First-principles data

When C12H14O4S3 (P-1) is calculated with r2SCAN+rVV10 shifted to the HSE06 gap, the lowest photon energy with direct absorption coefficient α$_{dir}$ ≥ 1 μm⁻¹ is 3.47 eV, the calculated optical absorption onset relative to E$_{g}$ is 0.07 eV, the lowest photon energy with direct absorption coefficient α$_{dir}$ ≥ 10 μm⁻¹ is 3.48 eV, the direct contribution to the absorption coefficient at 589 nm is 0.00 per μm and the theoretical maximum power conversion efficiency of a 0.5 μm thick solar cell from direct absorption is 1.4 %.

We ran r2SCAN shifted to the HSE06 gap on Ac$_{2}$CuSnO$_{6}$ (C2/m) and found that its lowest photon energy with direct absorption coefficient α$_{dir}$ ≥ 1 μm⁻¹ is 3.75 eV, its calculated optical absorption onset relative to E$_{g}$ is 0.15 eV, its lowest photon energy with direct absorption coefficient α$_{dir}$ ≥ 10 μm⁻¹ is 4.23 eV, its direct contribution to the absorption coefficient at 589 nm is 0.00 per μm and its theoretical maximum power conversion efficiency of a 0.5 μm thick solar cell from direct absorption is 0.4 %.

We ran r2SCAN shifted to the HSE06 gap on Ce$_{2}$P$_{3}$N$_{7}$ (C2/c) and found that its lowest photon energy with direct absorption coefficient α$_{dir}$ ≥ 1 μm⁻¹ is 3.20 eV, its calculated optical absorption onset relative to E$_{g}$ is 0.08 eV, its lowest photon energy with direct absorption coefficient α$_{dir}$ ≥ 10 μm⁻¹ is 3.34 eV, its direct contribution to the absorption coefficient at 589 nm is 0.00 per μm and its theoretical maximum power conversion efficiency of a 0.5 μm thick solar cell from direct absorption is 2.7 %.

We ran r2SCAN+rVV10 shifted to the HSE06 gap on Cs3RbAu6S5 (P31m) and found that its lowest photon energy with direct absorption coefficient α$_{dir}$ ≥ 1 μm⁻¹ is 3.34 eV, its calculated optical absorption onset relative to E$_{g}$ is 0.26 eV, its lowest photon energy with direct absorption coefficient α$_{dir}$ ≥ 10 μm⁻¹ is 3.93 eV, its direct contribution to the absorption coefficient at 589 nm is 0.00 per μm and its theoretical maximum power conversion efficiency of a 0.5 μm thick solar cell from direct absorption is 2.1 %.

We ran r2SCAN+rVV10 shifted to the HSE06 gap on K$_{2}$CaZr(C$_{2}$O$_{4}$)$_{4}$·8H$_{2}$O (I-4) and found that its lowest photon energy with direct absorption coefficient α$_{dir}$ ≥ 1 μm⁻¹ is 5.44 eV, its calculated optical absorption onset relative to E$_{g}$ is 0.54 eV, its lowest photon energy with direct absorption coefficient α$_{dir}$ ≥ 10 μm⁻¹ is 6.16 eV, its direct contribution to the absorption coefficient at 589 nm is 0.00 per μm and its theoretical maximum power conversion efficiency of a 0.5 μm thick solar cell from direct absorption is 0.0 %.

We ran r2SCAN shifted to the HSE06 gap on K$_{3}$YAs$_{2}$O$_{6}$ (P-3m1) and found that its lowest photon energy with direct absorption coefficient α$_{dir}$ ≥ 1 μm⁻¹ is 5.11 eV, its calculated optical absorption onset relative to E$_{g}$ is 0.37 eV, its lowest photon energy with direct absorption coefficient α$_{dir}$ ≥ 10 μm⁻¹ is 5.28 eV, its direct contribution to the absorption coefficient at 589 nm is 0.00 per μm and its theoretical maximum power conversion efficiency of a 0.5 μm thick solar cell from direct absorption is 0.0 %.

We ran r2SCAN+rVV10 shifted to the HSE06 gap on CsTlAl$_{2}$Cl$_{8}$ (R-3) and found that its lowest photon energy with direct absorption coefficient α$_{dir}$ ≥ 1 μm⁻¹ is 5.97 eV, its calculated optical absorption onset relative to E$_{g}$ is 0.04 eV, its lowest photon energy with direct absorption coefficient α$_{dir}$ ≥ 10 μm⁻¹ is 6.43 eV, its direct contribution to the absorption coefficient at 589 nm is 0.00 per μm and its theoretical maximum power conversion efficiency of a 0.5 μm thick solar cell from direct absorption is 0.0 %.

We ran r2SCAN+rVV10 shifted to the HSE06 gap on Cs$_{2}$UO$_{2}$Cl$_{4}$ (C2/m) and found that its lowest photon energy with direct absorption coefficient α$_{dir}$ ≥ 1 μm⁻¹ is 4.35 eV, its calculated optical absorption onset relative to E$_{g}$ is 0.18 eV, its lowest photon energy with direct absorption coefficient α$_{dir}$ ≥ 10 μm⁻¹ is 4.50 eV, its direct contribution to the absorption coefficient at 589 nm is 0.00 per μm and its theoretical maximum power conversion efficiency of a 0.5 μm thick solar cell from direct absorption is 0.0 %.